DFT results

We ran DFT (r2SCAN) on UCu4Ag (F-43m) and found that its E_hull is 0.0 meV per atom, its cohesive energy of the solid is 3.99 eV atom⁻¹, its N(EF) is 0.64 per eV per atom, its γ_bare is 9.12 mJ/(mol K²), its ρ_calc is 10.93 g cm⁻³ and its E_form (SOC) is -0.015 eV atom⁻¹. As measured, UCu4Ag (F-43m) has a Sommerfeld coefficient of 310.2 mJ/(mol K²) (from linear specific heat below 0.6 K). We ran r2SCAN+rVV10 on Ba2MgAu3Bi4 (P-4m2) and found that its E_hull is 69 meV per atom, its cohesive energy of the solid is 3.39 eV atom⁻¹, its N(EF) is 0.15 per eV per atom, its γ_bare is 3.5 mJ/(mol K²), its ρ_calc is 9.89 g cm⁻³ and its E_form (SOC) is -0.570 eV atom⁻¹. When Zr5Ru6Zn (Immm) is calculated with DFT (r2SCAN), the E_hull is 0.0 meV per atom, the cohesive energy of the solid is 6.27 eV atom⁻¹, the N(EF) is 0.36 per eV per atom, the γ_bare is 10.2 mJ/(mol K²) and the ρ_calc is 9.38 g cm⁻³. We ran DFT (r2SCAN) on La6FeCoIn2 (I4mm) and found that its E_hull is 121 meV per atom, its cohesive energy of the solid is 4.01 eV atom⁻¹, its N(EF) is 0.96 per eV per atom, its γ_bare is 22.6 mJ/(mol K²) and its ρ_calc is 6.63 g cm⁻³. We ran DFT (r2SCAN) on MgGa9Al2 (P6/mmm) and found that its E_hull is 144 meV per atom, its cohesive energy of the solid is 2.77 eV atom⁻¹, its N(EF) is 0.42 per eV per atom, its γ_bare is 11.9 mJ/(mol K²) and its ρ_calc is 5.47 g cm⁻³. When Sc2MgSn2 (Cmc2_1) is calculated with DFT (r2SCAN), the E_hull is 69 meV per atom, the cohesive energy of the solid is 3.79 eV atom⁻¹, the N(EF) is 0.22 per eV per atom, the γ_bare is 2.55 mJ/(mol K²), the ρ_calc is 4.89 g cm⁻³ and the E_form (SOC) is -0.532 eV atom⁻¹. When Mn12N5 (P-31m) is calculated with DFT (r2SCAN), the E_hull is 44 meV per atom, the cohesive energy of the solid is 4.08 eV atom⁻¹, the N(EF) is 0.44 per eV per atom, the γ_bare is 17.7 mJ/(mol K²) and the ρ_calc is 6.20 g cm⁻³. We ran DFT (r2SCAN) on Ta7Mn6 (R-3m) and found that its E_hull is 47 meV per atom, its cohesive energy of the solid is 5.85 eV atom⁻¹, its N(EF) is 0.82 per eV per atom, its γ_bare is 25.2 mJ/(mol K²), its ρ_calc is 13.27 g cm⁻³ and its E_form (SOC) is -0.083 eV atom⁻¹. We ran DFT (r2SCAN) on SrPa2F11 (Ibam) and found that its E_hull is 18 meV per atom, its cohesive energy of the solid is 5.87 eV atom⁻¹, its N(EF) is 0.56 per eV per atom, its γ_bare is 18.6 mJ/(mol K²), its ρ_calc is 4.86 g cm⁻³ and its E_form (SOC) is -4.149 eV atom⁻¹. We ran DFT (r2SCAN) on MnGa12 (Im-3m) and found that its E_hull is 62 meV per atom, its cohesive energy of the solid is 2.86 eV atom⁻¹, its N(EF) is 0.29 per eV per atom, its γ_bare is 8.8 mJ/(mol K²) and its ρ_calc is 6.46 g cm⁻³. We ran DFT (r2SCAN) on MgZn4Al (Immm) and found that its E_hull is 104 meV per atom, its cohesive energy of the solid is 1.85 eV atom⁻¹, its N(EF) is 0.28 per eV per atom, its γ_bare is 4.02 mJ/(mol K²) and its ρ_calc is 5.39 g cm⁻³. We ran DFT (r2SCAN) on Mg4Rh3Au (R-3m) and found that its E_hull is 0.0 meV per atom, its cohesive energy of the solid is 3.87 eV atom⁻¹, its N(EF) is 0.37 per eV per atom, its γ_bare is 7.04 mJ/(mol K²), its ρ_calc is 8.24 g cm⁻³ and its E_form (SOC) is -0.553 eV atom⁻¹. We ran DFT (r2SCAN) on Rb3U2PuO9 (P-3m1) and found that its E_hull is 46 meV per atom, its cohesive energy of the solid is 5.86 eV atom⁻¹, its N(EF) is 0.74 per eV per atom, its γ_bare is 26.4 mJ/(mol K²), its ρ_calc is 7.63 g cm⁻³ and its E_form (SOC) is -3.097 eV atom⁻¹. We ran DFT (r2SCAN) on CaRh2Ga9 (P6/mmm) and found that its E_hull is 55 meV per atom, its cohesive energy of the solid is 3.63 eV atom⁻¹, its N(EF) is 0.22 per eV per atom, its γ_bare is 6.2 mJ/(mol K²) and its ρ_calc is 6.71 g cm⁻³. When Ca2InGa7 (P-4m2) is calculated with DFT (r2SCAN), the E_hull is 22 meV per atom, the cohesive energy of the solid is 3.04 eV atom⁻¹, the N(EF) is 0.20 per eV per atom, the γ_bare is 4.6 mJ/(mol K²) and the ρ_calc is 5.44 g cm⁻³. We ran DFT (r2SCAN) on PaCoPN (P4/nmm) and found that its E_hull is 0.0 meV per atom, its cohesive energy of the solid is 6.24 eV atom⁻¹, its N(EF) is 0.68 per eV per atom, its γ_bare is 6.44 mJ/(mol K²), its ρ_calc is 9.77 g cm⁻³ and its E_form (SOC) is -1.440 eV atom⁻¹. When Sr2AuP2 (C2/m) is calculated with r2SCAN+rVV10, the E_hull is 71 meV per atom, the cohesive energy of the solid is 4.02 eV atom⁻¹, the N(EF) is 0.04 per eV per atom, the γ_bare is 0.50 mJ/(mol K²), the ρ_calc is 5.94 g cm⁻³ and the E_form (SOC) is -1.066 eV atom⁻¹. When Y5Ir2Ag (I4/mcm) is calculated with DFT (r2SCAN), the E_hull is 4 meV per atom, the cohesive energy of the solid is 5.37 eV atom⁻¹, the N(EF) is 0.65 per eV per atom, the γ_bare is 12.24 mJ/(mol K²), the ρ_calc is 7.78 g cm⁻³ and the E_form (SOC) is -0.642 eV atom⁻¹. We ran DFT (r2SCAN) on Ti3Pd4As4 (Pm) and found that its E_hull is 2 meV per atom, its cohesive energy of the solid is 4.55 eV atom⁻¹, its N(EF) is 0.19 per eV per atom, its γ_bare is 5.0 mJ/(mol K²) and its ρ_calc is 7.86 g cm⁻³. We ran DFT (r2SCAN) on Sc3Al (Pm-3m) and found that its E_hull is 35 meV per atom, its cohesive energy of the solid is 4.18 eV atom⁻¹, its N(EF) is 0.79 per eV per atom, its γ_bare is 7.44 mJ/(mol K²) and its ρ_calc is 3.07 g cm⁻³. We ran DFT (r2SCAN) on LaPd2ZnAl (P4/nmm) and found that its E_hull is 12 meV per atom, its cohesive energy of the solid is 4.23 eV atom⁻¹, its N(EF) is 0.57 per eV per atom, its γ_bare is 6.70 mJ/(mol K²) and its ρ_calc is 7.53 g cm⁻³. When V6CoAl (Pm-3) is calculated with DFT (r2SCAN), the E_hull is 62 meV per atom, the cohesive energy of the solid is 4.70 eV atom⁻¹, the N(EF) is 1.06 per eV per atom, the γ_bare is 19.92 mJ/(mol K²) and the ρ_calc is 6.30 g cm⁻³. We ran DFT (r2SCAN) on Ca2PtCu4Ge3 (P-4m2) and found that its E_hull is 99 meV per atom, its cohesive energy of the solid is 4.11 eV atom⁻¹, its N(EF) is 0.36 per eV per atom, its γ_bare is 8.6 mJ/(mol K²), its ρ_calc is 7.24 g cm⁻³ and its E_form (SOC) is -0.395 eV atom⁻¹. When W3Al4 (I4/mmm) is calculated with DFT (r2SCAN), the E_hull is 113 meV per atom, the cohesive energy of the solid is 5.52 eV atom⁻¹, the N(EF) is 0.57 per eV per atom, the γ_bare is 9.38 mJ/(mol K²), the ρ_calc is 10.24 g cm⁻³ and the E_form (SOC) is -0.037 eV atom⁻¹.